Computed values

crystal	symmetry	theory	Sc-3d N(EF) per eV per Sc atom	Mn-3d N(EF) per eV per Mn atom	B-2p N(EF) per eV per B atom
Sc3MnB7	Cmcm	r2SCAN	0.56	0.87	0.079